Task: estimate the DFT (r2SCAN) result for tetragonal Hf2PdGa in P4/mmm, no. 123.
Answer: energy above hull 127 meV/atom, cohesive energy 5.43 eV/atom, states at Fermi level 0.62 per eV per atom, unenhanced Sommerfeld coefficient 5.88 mJ/(mol K²), density 12.38 g/cm³ and formation energy with spin-orbit coupling -0.517 eV/atom

Q: What does r2SCAN+rVV10 give for monoclinic PdZrTe3 in P21/m, no. 11?
A: The energy above hull is 87 meV/atom, the cohesive energy is 4.28 eV/atom, the states at Fermi level is 0.62 per eV per atom, the unenhanced Sommerfeld coefficient is 7.25 mJ/(mol K²), the density is 7.03 g/cm³ and the formation energy with spin-orbit coupling is -0.695 eV/atom.

Task: estimate the DFT (r2SCAN) result for tetragonal Sr2Au3InAl4 in P-4m2, no. 115.
Answer: energy above hull 28 meV/atom, cohesive energy 3.68 eV/atom, states at Fermi level 0.42 per eV per atom, unenhanced Sommerfeld coefficient 9.9 mJ/(mol K²), density 7.51 g/cm³ and formation energy with spin-orbit coupling -0.644 eV/atom

Task: estimate the DFT (r2SCAN) result for tetragonal Sc2Co in I4/mmm, no. 139.
Answer: energy above hull 0.0 meV/atom, cohesive energy 4.50 eV/atom, states at Fermi level 0.40 per eV per atom, unenhanced Sommerfeld coefficient 2.82 mJ/(mol K²) and density 4.31 g/cm³

Q: What does DFT (r2SCAN) give for rhombohedral Y2MoAl3 in R-3m, no. 166?
A: The energy above hull is 40 meV/atom, the cohesive energy is 4.53 eV/atom, the states at Fermi level is 0.60 per eV per atom, the unenhanced Sommerfeld coefficient is 8.52 mJ/(mol K²) and the density is 4.88 g/cm³.

Q: What does DFT (r2SCAN) give for tetragonal Ti3Pd3Au2 in P4/mmm, no. 123?
A: The energy above hull is 40 meV/atom, the cohesive energy is 4.72 eV/atom, the states at Fermi level is 0.71 per eV per atom, the unenhanced Sommerfeld coefficient is 13.36 mJ/(mol K²), the density is 11.14 g/cm³ and the formation energy with spin-orbit coupling is -0.586 eV/atom.

Q: What does DFT (r2SCAN) give for tetragonal Ca2PdPt3Al4 in P-4m2, no. 115?
A: The energy above hull is 0.0 meV/atom, the cohesive energy is 5.02 eV/atom, the states at Fermi level is 0.44 per eV per atom, the unenhanced Sommerfeld coefficient is 10.4 mJ/(mol K²), the density is 7.81 g/cm³ and the formation energy with spin-orbit coupling is -1.039 eV/atom.

Q: What does DFT (r2SCAN) give for Ca4IrZn3 in Pmm2?
A: The energy above hull is 26 meV/atom, the cohesive energy is 2.80 eV/atom, the states at Fermi level is 0.58 per eV per atom, the unenhanced Sommerfeld coefficient is 11.04 mJ/(mol K²), the density is 4.55 g/cm³ and the formation energy with spin-orbit coupling is -0.309 eV/atom.

Q: What does DFT (r2SCAN) give for hexagonal Ti4SnSiN2 in P-6m2, no. 187?
A: The energy above hull is 77 meV/atom, the cohesive energy is 5.75 eV/atom, the states at Fermi level is 0.52 per eV per atom, the unenhanced Sommerfeld coefficient is 9.84 mJ/(mol K²), the density is 5.73 g/cm³ and the formation energy with spin-orbit coupling is -1.219 eV/atom.

Q: What does r2SCAN+U give for tetragonal FeIrO4 in I41md, no. 109?
A: The energy above hull is 8 meV/atom, the states at Fermi level is 0.16 per eV per atom, the unenhanced Sommerfeld coefficient is 2.28 mJ/(mol K²), the density is 8.17 g/cm³ and the formation energy with spin-orbit coupling is -1.262 eV/atom.

Task: estimate the DFT (r2SCAN) result for tetragonal Y2TiRh4As3 in P-4m2, no. 115.
Answer: energy above hull 103 meV/atom, cohesive energy 5.38 eV/atom, states at Fermi level 0.58 per eV per atom, unenhanced Sommerfeld coefficient 13.7 mJ/(mol K²) and density 8.17 g/cm³

Task: estimate the DFT (r2SCAN) result for tetragonal AgAu5 in P4/mmm, no. 123.
Answer: energy above hull 15 meV/atom, cohesive energy 3.36 eV/atom, states at Fermi level 0.27 per eV per atom, unenhanced Sommerfeld coefficient 3.78 mJ/(mol K²), density 17.29 g/cm³ and formation energy with spin-orbit coupling -0.024 eV/atom

Task: estimate the DFT (r2SCAN) result for orthorhombic Ti2Zn2Sn in Cmmm, no. 65.
Answer: energy above hull 79 meV/atom, cohesive energy 3.37 eV/atom, states at Fermi level 0.40 per eV per atom, unenhanced Sommerfeld coefficient 4.75 mJ/(mol K²), density 6.93 g/cm³ and formation energy with spin-orbit coupling -0.257 eV/atom

Q: What does r2SCAN+rVV10 give for monoclinic TaMo2Se6 in C2/m, no. 12?
A: The energy above hull is 97 meV/atom, the cohesive energy is 4.78 eV/atom, the states at Fermi level is 0.15 per eV per atom, the unenhanced Sommerfeld coefficient is 3.24 mJ/(mol K²), the density is 7.12 g/cm³ and the formation energy with spin-orbit coupling is -0.721 eV/atom.

Task: estimate the DFT (r2SCAN) result for Nowotny phase Nb5Si3N.
Answer: energy above hull 3 meV/atom, cohesive energy 6.52 eV/atom, states at Fermi level 0.35 per eV per atom, unenhanced Sommerfeld coefficient 7.38 mJ/(mol K²) and density 7.14 g/cm³

Q: What does DFT (r2SCAN) give for VTc in Pm-3m?
A: The energy above hull is 0.0 meV/atom, the cohesive energy is 5.92 eV/atom, the states at Fermi level is 0.32 per eV per atom, the unenhanced Sommerfeld coefficient is 1.50 mJ/(mol K²) and the density is 9.10 g/cm³.

Q: What does DFT (r2SCAN) give for tetragonal SrCuAs2 in I4/mmm, no. 139?
A: The energy above hull is 67 meV/atom, the cohesive energy is 3.52 eV/atom, the states at Fermi level is 0.51 per eV per atom, the unenhanced Sommerfeld coefficient is 4.84 mJ/(mol K²) and the density is 5.77 g/cm³.

Q: What does DFT (r2SCAN) give for delafossite PdRhO2?
A: The energy above hull is 0.0 meV/atom, the cohesive energy is 4.54 eV/atom, the states at Fermi level is 0.15 per eV per atom, the unenhanced Sommerfeld coefficient is 1.36 mJ/(mol K²) and the density is 8.33 g/cm³.

Task: estimate the DFT (r2SCAN) result for Pt5ZnTe in P4/mmm.
Answer: energy above hull 47 meV/atom, cohesive energy 4.87 eV/atom, states at Fermi level 0.20 per eV per atom, unenhanced Sommerfeld coefficient 3.29 mJ/(mol K²), density 16.46 g/cm³ and formation energy with spin-orbit coupling -0.234 eV/atom

Task: estimate the DFT (r2SCAN) result for tetragonal Mg2Rh5GaSi2 in P4/mbm, no. 127.
Answer: energy above hull 20 meV/atom, cohesive energy 5.06 eV/atom, states at Fermi level 0.29 per eV per atom, unenhanced Sommerfeld coefficient 7.0 mJ/(mol K²) and density 7.87 g/cm³

Task: estimate the DFT (r2SCAN) result for Ca2AgZn in P4/mmm.
Answer: energy above hull 41 meV/atom, cohesive energy 2.37 eV/atom, states at Fermi level 0.71 per eV per atom, unenhanced Sommerfeld coefficient 6.68 mJ/(mol K²) and density 4.26 g/cm³

Task: estimate the DFT (r2SCAN) result for hexagonal Ti3Ir2In3 in P-62m, no. 189.
Answer: energy above hull 0.0 meV/atom, cohesive energy 5.05 eV/atom, states at Fermi level 0.28 per eV per atom, unenhanced Sommerfeld coefficient 5.28 mJ/(mol K²), density 10.25 g/cm³ and formation energy with spin-orbit coupling -0.616 eV/atom

Q: What does DFT (r2SCAN) give for ScCo4Zn8 in I4/mmm?
A: The energy above hull is 8 meV/atom, the cohesive energy is 2.82 eV/atom, the states at Fermi level is 0.41 per eV per atom, the unenhanced Sommerfeld coefficient is 12.5 mJ/(mol K²) and the density is 7.55 g/cm³.

Q: What does DFT (r2SCAN) give for hexagonal Ba2Co12Si7 in P-6, no. 174?
A: The energy above hull is 207 meV/atom, the cohesive energy is 4.59 eV/atom, the states at Fermi level is 0.66 per eV per atom, the unenhanced Sommerfeld coefficient is 32.6 mJ/(mol K²) and the density is 6.91 g/cm³.

Q: What does DFT (r2SCAN) give for tetragonal Ti2Nb2Rh in I4/mmm, no. 139?
A: The energy above hull is 35 meV/atom, the cohesive energy is 5.90 eV/atom, the states at Fermi level is 0.89 per eV per atom, the unenhanced Sommerfeld coefficient is 10.50 mJ/(mol K²) and the density is 7.83 g/cm³.

Q: What does DFT (r2SCAN) give for hexagonal Zr2BiAs in P63/mmc, no. 194?
A: The energy above hull is 0.0 meV/atom, the cohesive energy is 5.10 eV/atom, the states at Fermi level is 0.28 per eV per atom, the unenhanced Sommerfeld coefficient is 2.60 mJ/(mol K²), the density is 8.37 g/cm³ and the formation energy with spin-orbit coupling is -0.956 eV/atom.

Q: What does DFT (r2SCAN) give for tetragonal Mg4Rh3 in I4/mmm, no. 139?
A: The energy above hull is 6 meV/atom, the cohesive energy is 3.76 eV/atom, the states at Fermi level is 0.42 per eV per atom, the unenhanced Sommerfeld coefficient is 7.00 mJ/(mol K²) and the density is 6.15 g/cm³.

Q: What does r2SCAN+rVV10 give for 3R-Ta2CS2 in R-3m?
A: The energy above hull is 16 meV/atom, the cohesive energy is 7.19 eV/atom, the states at Fermi level is 0.28 per eV per atom, the unenhanced Sommerfeld coefficient is 3.25 mJ/(mol K²), the density is 9.09 g/cm³ and the formation energy with spin-orbit coupling is -1.074 eV/atom.

Task: estimate the r2SCAN+rVV10 result for orthorhombic Ba2AgBi3 in Pmm2, no. 25.
Answer: energy above hull 98 meV/atom, cohesive energy 3.25 eV/atom, states at Fermi level 0.34 per eV per atom, unenhanced Sommerfeld coefficient 4.80 mJ/(mol K²), density 7.64 g/cm³ and formation energy with spin-orbit coupling -0.703 eV/atom

Q: What does DFT (r2SCAN) give for tetragonal Ba2Pt3CuGa4 in P-4m2, no. 115?
A: The energy above hull is 48 meV/atom, the cohesive energy is 4.37 eV/atom, the states at Fermi level is 0.51 per eV per atom, the unenhanced Sommerfeld coefficient is 12.0 mJ/(mol K²), the density is 9.55 g/cm³ and the formation energy with spin-orbit coupling is -0.712 eV/atom.

Q: What does DFT (r2SCAN) give for trigonal Ba3Zn2In2Ge4 in P-3m1, no. 164?
A: The energy above hull is 32 meV/atom, the cohesive energy is 3.20 eV/atom, the states at Fermi level is 0.08 per eV per atom, the unenhanced Sommerfeld coefficient is 2.0 mJ/(mol K²) and the density is 5.72 g/cm³.

Task: estimate the DFT (r2SCAN) result for orthorhombic Sc3Co2In3 in Immm, no. 71.
Answer: energy above hull 49 meV/atom, cohesive energy 3.97 eV/atom, states at Fermi level 0.58 per eV per atom, unenhanced Sommerfeld coefficient 10.96 mJ/(mol K²) and density 6.52 g/cm³